DFT results

Crystal; Space group; System; Functional; Remark; Result
Zr3CoNiPtAl3; P-6; -; DFT (r2SCAN); -; net magnetization 0.00 μ_B/atom
InCoF₆ (indium cobalt fluoride); R3̄; -; PBEsol+DMFT; -; "maximum long-time d-shell magnetic moment in the paramagnetic phase 3.813 μ_B; maximum instantaneous local moment of a d shell 3.835 μ_B"
Mn₂Pd₆Pt intermetallic; C2/m; -; DFT (r2SCAN); -; net magnetization 0.00 μ_B/atom
Cs₄IrS₄ (cesium iridium sulfide); C2/m; +3% [100] uniaxial strain, lateral dimensions fixed; PET-OMat-S+D3(BJ) (machine-learned potential); not the ground state; "E_strain 2.702 meV per atom; uniaxial stress (tension positive) 0.789 GPa"
Ba5Fe4S11; Pmn21; -; r2SCAN+rVV10; -; "average QTAIM charge of Ba 1.51 e; average QTAIM charge of Fe 1.16 e; average QTAIM charge of S -1.11 e"
RbSnCl₂I(110) surface; P1̄; 18.4-Å-thick slab; r2SCAN+SOC; doubtful: it includes the strain energy of another functional's geometry; surface energy γ 0.11 J/m²
Ca₃Pd₂Pt intermetallic; P4/mmm; -; DFT (r2SCAN); -; density of electronic states at ε_F 0.27 per eV per atom
MgPbBr₄ (magnesium lead bromide); P2/m; sheet, 1L; MACE-MPA-0+D3(BJ) (machine-learned potential); -; cleaving energy 0.17 J/m²
La₃RhGa intermetallic; C2/m; -; DFT (r2SCAN); -; "reflectance at 450 nm 51 %; reflectance at 550 nm 57 %; reflectance at 633 nm 57 %; reflectance at 650 nm 57 %"
meisserite (Na₅UO₂(HSO₄)(SO₄)₃·H₂O); -; -; DFT (r2SCAN); -; "C45 2.9 GPa; C46 -1.6 GPa; C56 -0.7 GPa"
BaZnBe₂O₄ (barium zinc beryllium oxide); P6̄2c; -; DFT (r2SCAN); -; "electric field gradient V_zz at Ba -17.3 ×10²¹ V/m²; EFG asymmetry parameter η at the Ba site 0.00; Ba quadrupolar coupling constant C_Q (absolute value) 98.6 MHz; max. NQR freq. (Ba) 49.3 MHz; electric field gradient V_zz at Zn 21.9 ×10²¹ V/m²; EFG asymmetry parameter η at the Zn site 0.00"
BaTiAsPO₈; P3; -; DFT (PBEsol); -; volume 13.8 Å^3/atom